{"formula": "Mn₂CaO₈", "sg": "P3̄m1", "xc": "rVV10", "unit cell volume (Z = 1) [Å³]": 159.8}
{"formula": "Sn3Ge2", "sg": "P4/mbm", "xc": "PET-OMat-S (machine-learned potential)", "unit cell volume [Å³]": 246.8, "number of formula units Z": 2}
{"formula": "cubic HfSrO₃", "sg": "Pm3̄m", "xc": "BLYP", "unit cell volume [Å³]": 72.77, "number of atoms in the cell": 5}
{"formula": "sphalerite-type CdTe", "xc": "r2SCAN0", "unit cell volume [Å³]": 279.5, "number of formula units Z": 4}
{"formula": "Mg2GeSnN4", "sg": "Pc", "xc": "MACE-MPA-0 (machine-learned potential)", "unit cell volume [Å³]": 212.9, "number of formula units Z": 2}
{"formula": "delta-HAlO₂", "sg": "Pmn2₁", "xc": "PBE+D3", "unit cell volume (Z = 2) [Å³]": 56.65}
{"formula": "Ga2SnTe", "sg": "I-42d", "xc": "r²SCAN", "unit cell volume [Å³]": 479.0, "number of formula units Z": 4, "volume per atom [Å³]": 29.94}
{"formula": "Ga₇AlAs₄Sb₄", "sg": "P3m1", "xc": "r²SCAN", "unit cell volume [Å³]": 414.2, "number of formula units Z": 1}
{"formula": "Al₃Cu₃Se₄S₂", "sg": "Cm", "xc": "LDA", "unit cell volume [Å³]": 478.6, "number of formula units Z": 2, "volume per atom [Å³]": 19.94}
{"formula": "MoHf₇", "sg": "I4/mmm", "xc": "PBEsol", "unit cell volume [Å³]": 326.9, "number of atoms in the cell": 16}
{"formula": "LuYLa₂O₆", "sg": "Pm", "xc": "SevenNet-l3i5 (machine-learned potential)", "unit cell volume [Å³]": 149.4, "number of formula units Z": 1}
{"formula": "Ti4CoHg3", "sg": "P4/mmm", "xc": "PET-OMat-S (machine-learned potential)", "remark": "doubtful: it relaxed to a cell whose proportions differ from the given one's by over 8%", "unit cell volume [Å³]": 139.4, "number of atoms in the cell": 8}
{"formula": "AgAu₅", "sg": "P6̄2m", "xc": "LDA", "unit cell volume (Z = 1) [Å³]": 100.5, "volume per atom [Å³]": 16.75}
{"formula": "LuCuS2", "sg": "P3m1", "xc": "LAK", "unit cell volume [Å³]": 80.82, "number of formula units Z": 1}
{"formula": "CoIrRe₆", "sg": "P4/mmm", "xc": "r²SCAN", "unit cell volume [Å³]": 112.6, "number of formula units Z": 1}
{"formula": "Ca3Cu3As2Sb", "sg": "P-62m", "xc": "r²SCAN", "unit cell volume (Z = 1) [Å³]": 178.4, "volume per atom [Å³]": 19.82}
{"formula": "La2Rh4AuSn3", "sg": "P-4m2", "xc": "r²SCAN", "unit cell volume (10 atoms) [Å³]": 214.6}
{"formula": "AsCl₃", "sg": "R3̄", "xc": "LDA", "unit cell volume (hexagonal axes, 24 atoms) [Å³]": 578.4, "volume per atom [Å³]": 24.10}
{"formula": "Co₃SiTe₄", "sg": "I4̄2m", "xc": "PBEsol", "unit cell volume (16 atoms) [Å³]": 366.2}
{"formula": "Hf3Zr5Al4", "sg": "Cm", "xc": "r2SCAN+D3(BJ)", "unit cell volume [Å³]": 491.0, "number of atoms in the cell": 24}
{"formula": "ordered V₃Sn₀.₅Si₀.₅", "sg": "Pm3̄", "xc": "PBEsol", "unit cell volume [Å³]": 109.1, "number of atoms in the cell": 8}
{"formula": "Zr6RuRhCu", "sg": "I4cm", "xc": "r²SCAN", "unit cell volume (Z = 4) [Å³]": 702.4}
{"formula": "Sc3MgGa2", "sg": "P4/mmm", "xc": "HSEsol", "unit cell volume (Z = 1) [Å³]": 116.7}
{"formula": "ZrCdO₃", "sg": "R3c", "xc": "MACE-MPA-0 (machine-learned potential)", "unit cell volume (hexagonal axes) [Å³]": 405.6, "number of atoms in the cell": 30}